Computed values

We ran r²SCAN with HSE06 band edges on a vanadium substitutional on La in La4 O7 S3 Si2 (space group I4_1/amd, #141) (Wyck. 16h, x/a = 0, y/b = 0.01, z/c = 0.34, allowed chemical potentials that minimize the defect's E_f) (remark: further charges may be stable) and found that its formation energy with Fermi level at valence band top (charge 0) is 1.88 eV, its formation energy with Fermi level at valence band top (charge -1) is 3.41 eV, its formation energy with Fermi level at valence band top (charge -2) is 7.06 eV and its formation energy with Fermi level at valence band top (charge -3) is 10.66 eV.

We ran r²SCAN with HSE06 band edges on V on Mg's site in Mg2AsN3 (space group Cmc21) (in equilibrium with the phases into which the crystal would decompose) and found that its formation energy with Fermi level at valence band top (charge -3) is 16.08 eV.

When S on In's site in Bi3In5S12 (space group C2/m) (site 2a at 0 0 0, in the growth that favours it most) is calculated with r²SCAN with HSE06 band edges, the formation energy with Fermi level at valence band top (charge +1) is 0.76 eV, the formation energy with Fermi level at valence band top (charge 0) is 1.51 eV and the formation energy with Fermi level at valence band top (charge -1) is 2.29 eV.

When Al(Zr) in O15 Pb5 Ti4 Zr1 (space group Cmm2, #35) (at the defect's most favorable μ limit) is calculated with r²SCAN with HSE06 band edges (remark: further charges may be stable), the formation energy with Fermi level at valence band top (charge 0) is 1.57 eV and the formation energy with Fermi level at valence band top (charge -1) is 1.72 eV.

When Li on Mg's site in Mg3CdTe4 (space group P-4m2) (site 2f at 0.5 0.5 0.25, in the growth that favours it most) is calculated with r²SCAN+rVV10 with HSE06 band edges (remark: further charges may be stable), the formation energy with Fermi level at valence band top (charge +1) is 1.11 eV, the formation energy with Fermi level at valence band top (charge 0) is 1.00 eV and the formation energy with Fermi level at valence band top (charge -1) is 1.56 eV.

We ran r²SCAN+rVV10 with HSE06 band edges on H(i) in Ag2 Ba1 Ge1 Se4 (space group I222, #23) (at the defect's most favorable μ limit) and found that its formation energy with Fermi level at valence band top (charge +1) is 1.82 eV, its formation energy with Fermi level at valence band top (charge 0) is 1.83 eV and its formation energy with Fermi level at valence band top (charge -1) is 1.86 eV.

When Mg on Sc's site in Sm2CoScO6 (space group P21/c) (in the growth that favours it most) is calculated with r²SCAN with HSE06 band edges (remark: further charges may be stable), the formation energy with Fermi level at valence band top (charge 0) is 0.97 eV and the formation energy with Fermi level at valence band top (charge -1) is 1.62 eV.

We ran r²SCAN+rVV10 with HSE06 band edges on Vac(Zn) in Se3 Te1 Zn4 (space group R3m, #160) (3a position (0, 0, 0), optimal growth conditions for forming this defect) (remark: further charges may be stable) and found that its formation energy with Fermi level at valence band top (charge -1) is 1.45 eV and its formation energy with Fermi level at valence band top (charge -2) is 2.16 eV.